Simulation summary

Compound  Symmetry  Theory  Average Bader charge of Al [e]  Average Bader charge of Sn [e]  Average Bader charge of P [e]
AlSnP₁₄  Pnma  r²SCAN  2.12  0.86  -0.21